[r²SCAN with HSE06 band edges] MgS3Zn2 (Imm2), H at an interstitial site (H_{i}), in the growth that favours it most: formation energy for E_F in the middle of the band gap = 1.98 eV
[r²SCAN+rVV10 with HSE06 band edges] Ag3VSe3S (R3m), Se vacancy, in the growth that favours it most (remark: further charges may be stable): formation energy for E_F in the middle of the band gap = 1.51 eV
[r²SCAN with HSE06 band edges] Bi3In4S10 (P-1), F atom occupying a S lattice site (F_{S}), site 2i at 0.38 0.46 0.67, in the growth that favours it most (remark: further charges may be stable): formation energy for E_F in the middle of the band gap = 0.19 eV
[r²SCAN with HSE06 band edges] scheelite-type LuO4V (I4_1/a), Mg atom occupying a Lu lattice site (Mg_{Lu}), in the growth that favours it most: formation energy for E_F in the middle of the band gap = 1.14 eV
[r²SCAN with HSE06 band edges] Ba2C2F3O6Y (Pbcn), N atom occupying an O lattice site (N_{O}), site 8d at 0.2 0.12 0.86, in the growth that favours it most: formation energy for E_F in the middle of the band gap = 2.33 eV
[r²SCAN with HSE06 band edges] Sr2Sn (Pnma), interstitial Sr, in the growth that favours it most (remark: further charges may be stable): formation energy for E_F in the middle of the band gap = 1.80 eV
[r²SCAN with HSE06 band edges] HILi2O (Pnma), Ho atom occupying a Li lattice site (Ho_{Li}), in the growth that favours it most: formation energy for E_F in the middle of the band gap = 4.82 eV
[r²SCAN+rVV10 with HSE06 band edges] AgCd2GaSe4 (I-42m), N on Se's site, in the growth that favours it most (remark: further charges may be stable): formation energy for E_F in the middle of the band gap = 3.29 eV
[r²SCAN with HSE06 band edges] triclinic CaGe2O5, interstitial Ge (Ge_{i}), in the growth that favours it most (remark: further charges may be stable): formation energy for E_F in the middle of the band gap = 3.27 eV
[r²SCAN with HSE06 band edges] Ca2ZrTiSi2O10 (P-1), Si vacancy, in the growth that favours it most (remark: further charges may be stable): formation energy for E_F in the middle of the band gap = 4.78 eV
[r²SCAN+rVV10 with HSE06 band edges] KLaTe2 (R-3m), F atom occupying a Te lattice site (F_{Te}), in the growth that favours it most: formation energy for E_F in the middle of the band gap = 0.37 eV
[r²SCAN with HSE06 band edges] Mg2O8Ti3 (P6_3mc), Mn atom occupying a Mg lattice site (Mn_{Mg}), site 2b at 1/3 2/3 0.39, in the growth that favours it most: formation energy for E_F in the middle of the band gap = -1.69 eV
[r²SCAN with HSE06 band edges] Cu2O7Sr4 (P2_1/c), F atom occupying an O lattice site (F_{O}), site 4e at 0.31 0.73 0.19, in equilibrium with the phases into which the crystal would decompose (remark: further charges may be stable): formation energy for E_F in the middle of the band gap = 0.49 eV
[r²SCAN+rVV10 with HSE06 band edges] I2O11S2 (P2_1/c), O-site vacancy (V_{O}), site 4e at 0.08 0.67 0.68, in equilibrium with the phases into which the crystal would decompose (remark: further charges may be stable): formation energy for E_F in the middle of the band gap = 0.53 eV
[r²SCAN with HSE06 band edges] Ba2O7Si2Zn (C2/c), Li atom occupying a Zn lattice site (Li_{Zn}), in the growth that favours it most (remark: further charges may be stable): formation energy for E_F in the middle of the band gap = -0.06 eV
[r²SCAN with HSE06 band edges] Sn2O(CN2) (Pccn), In on Sn's site, in equilibrium with the phases into which the crystal would decompose (remark: further charges may be stable): formation energy for E_F in the middle of the band gap = 0.40 eV
[r²SCAN with HSE06 band edges] anatase O2Ti, Zn at an interstitial site (Zn_{i}), in the growth that favours it most (remark: further charges may be stable): formation energy for E_F in the middle of the band gap = -1.90 eV
[r²SCAN with HSE06 band edges] BaO8P2Si (C2/m), N atom occupying an O lattice site (N_{O}), site 8j at 0.02 0.25 0.33, in the growth that favours it most (remark: further charges may be stable): formation energy for E_F in the middle of the band gap = 1.67 eV
[r²SCAN with HSE06 band edges] ordered Hg0.5Zn0.5S (Pmn2_1), Li atom occupying a Zn lattice site (Li_{Zn}), in the growth that favours it most: formation energy for E_F in the middle of the band gap = 0.02 eV
[r²SCAN+rVV10 with HSE06 band edges] Ba3S4I2 (C2/c), interstitial H, in the growth that favours it most: formation energy for E_F in the middle of the band gap = 0.95 eV
[r²SCAN+rVV10 with HSE06 band edges] PrOBr (P4/nmm), Pr vacancy, in the growth that favours it most: formation energy for E_F in the middle of the band gap = 1.85 eV
[r²SCAN with HSE06 band edges] Bi2O6Sr (P-31m), interstitial Bi (Bi_{i}), in equilibrium with the phases into which the crystal would decompose (remark: further charges may be stable): formation energy for E_F in the middle of the band gap = 0.52 eV
[r²SCAN+rVV10 with HSE06 band edges] beta-O3TeTl2, Pb atom occupying a Tl lattice site (Pb_{Tl}), site 4e at 0.0 0.23 0.39, in the growth that favours it most: formation energy for E_F in the middle of the band gap = 0.19 eV
[r²SCAN with HSE06 band edges] Si, substitutional Ba dopant (Ba_{Si}), in the growth that favours it most: formation energy for E_F in the middle of the band gap = 4.65 eV
[r²SCAN+rVV10 with HSE06 band edges] As4CdGe2Mg (I-4), Mg-site vacancy (V_{Mg}), in the growth that favours it most: formation energy for E_F in the middle of the band gap = 1.43 eV
[r²SCAN with HSE06 band edges] Zn3BeSe4 (I-42m), interstitial Se, in the growth that favours it most: formation energy for E_F in the middle of the band gap = 2.53 eV
[r²SCAN with HSE06 band edges] AgCuGa2Se4 (I-4), Ni on Cu's site, in the growth that favours it most: formation energy for E_F in the middle of the band gap = 0.44 eV
[r²SCAN with HSE06 band edges] hexagonal delafossite CuO2Sc, Cl atom occupying an O lattice site (Cl_{O}), in the growth that favours it most (remark: further charges may be stable): formation energy for E_F in the middle of the band gap = 2.88 eV
[r²SCAN+rVV10 with HSE06 band edges] Ba2BiInS5 (Cmc2_1), Bi antisite on the Ba site (Bi_{Ba}), site 4a at 0 0.11 0, in the growth that favours it most: formation energy for E_F in the middle of the band gap = 0.30 eV
[r²SCAN+rVV10 with HSE06 band edges] AsCuO4 (C2/m), interstitial O (O_{i}), in equilibrium with the phases into which the crystal would decompose: formation energy for E_F in the middle of the band gap = 1.37 eV
[r²SCAN+rVV10 with HSE06 band edges] Ba2InSbSe5 (Cmc2_1), Se-site vacancy (V_{Se}), site 4a at 0 0.28 0.03, in the growth that favours it most (remark: further charges may be stable; By its imaginary polar vibration the perfect crystal would distort at 0 K, and these numbers are for the undistorted form): formation energy for E_F in the middle of the band gap = 1.15 eV
[r²SCAN with HSE06 band edges] Sc4SeS5 (C2/m), interstitial Sc, in the growth that favours it most (remark: further charges may be stable; Its formation energy is below zero at every Fermi level, so either the crystal takes up this defect in bulk, or a competing phase that would limit it isn't listed): formation energy for E_F in the middle of the band gap = -3.78 eV